Computed values

HSE06 run on magnesium zinc platinum oxide (Mg₃Zn₅Pt₄O₁₆) (space group P2) finished: magnetic moment per formula unit = 0.00 μB
r2SCAN run on Co₃Ni intermetallic (space group P4/mmm) finished: magnetic moment per formula unit = 6.3 μB
r2SCAN+rVV10 run on Hf2Fe3Si (space group P63/mmc) finished: magnetic moment per formula unit = 4.40 μB
HSE06+D3 run on GaSiSbTe (space group R3m) finished: magnetic moment per formula unit = 0.00 μB
PBE run on Bi₈Te₅S₇ (space group Pm) finished: magnetic moment per formula unit = 0.00 μB
r2SCAN+U run on Lu₄FeSbO₁₀ (space group Pm) finished: magnetic moment per formula unit = 0.00 μB
HSE12s run on LaFe2Si (space group R3m) finished: magnetic moment per formula unit = 4.99 μB
r2SCAN+U+rVV10 run on nickel indium chloride (NiInCl₃) (space group I4/mcm) finished: magnetic moment per formula unit = 0.00 μB
PBE run on MnNbP2 (space group P-3m1) (remark: another spin order may be lower) finished: magnetic moment per formula unit = 2.02 μB
r2SCAN run on CrNi₂Pt intermetallic (space group I4̄m2) finished: magnetic moment per formula unit = 0.00 μB
r2SCAN run on Sc₄CoPdCu₂ intermetallic (space group R3̄m) finished: magnetic moment per formula unit = 0.00 μB
r2SCAN run on FePdAl2 (space group P4/mmm) finished: magnetic moment per formula unit = 0.00 μB
r2SCAN run on nickel molybdenum sulfide (NiMo₂S₄) (space group P1̄) finished: magnetic moment per formula unit = 0.00 μB
PBEsol run on Co₂Pt₂Cu intermetallic (space group Imm2) (remark: another spin order may be lower) finished: magnetic moment per formula unit = 4.04 μB
r2SCAN run on CdGaAsS (space group R3m) finished: magnetic moment per formula unit = 0.00 μB
PBE run on barium gadolinium indium telluride (Ba₂GdInTe₅) (space group Cmc2₁) (remark: in its own antiferromagnetic order) finished: magnetic moment per formula unit = 0.00 μB
r2SCANh run on scheelite-type EuMoO₄ finished: magnetic moment per formula unit = 7.00 μB
r2SCAN run on hafnium molybdenum oxide (Hf₂MoO₆) (space group C2/m) (remark: another spin order may be lower) finished: magnetic moment per formula unit = 2.00 μB
r2SCAN run on Si₂CrMo₂N₅ (space group R3m) (remark: not the ground state) finished: magnetic moment per formula unit = 3.00 μB
r2SCAN run on Y₄BS₃ (space group Pm3̄m) finished: magnetic moment per formula unit = 0.00 μB
r2SCAN run on Ca₄₈MnGe₇O₆₄ (space group Fm3̄m) (remark: the magnetic order is undecided) finished: magnetic moment per formula unit = 3.00 μB
r2SCAN+U+rVV10 run on BeMnWBr7 (space group C2221) finished: magnetic moment per formula unit = 0.00 μB
r2SCAN run on Ru4Ir3B3 (space group P63mc) finished: magnetic moment per formula unit = 0.00 μB
r2SCAN+rVV10 run on KNaSr₃Ir₈Si₈ (space group I4mm) finished: magnetic moment per formula unit = 0.00 μB
r2SCAN+rVV10 run on Ga₂TeF₄ (space group P2₁) finished: magnetic moment per formula unit = 0.00 μB
r2SCAN run on CsSbSe2 (space group P21/c) finished: magnetic moment per formula unit = 0.00 μB
r2SCAN run on Ba6AmO8 (space group Fm-3m) finished: magnetic moment per formula unit = 5.00 μB
r2SCAN run on lanthanum aluminum germanide (La₆AlGe₂) (space group Immm) finished: magnetic moment per formula unit = 0.56 μB
HSE06 run on Gd₂Fe₂O₃Se₂ (space group I4/mmm) (remark: another spin order may be lower) finished: magnetic moment per formula unit = 22.00 μB
r2SCAN run on SrCd₃B₈O₁₆ (space group P6₃) finished: magnetic moment per formula unit = 0.00 μB
r2SCAN run on LaCuO3 (space group R-3c) finished: magnetic moment per formula unit = 0.00 μB
BEEF-vdW run on C₃₀H₁₆N₉ (space group P1̄) (remark: another spin order may be lower) finished: magnetic moment per formula unit = 1.00 μB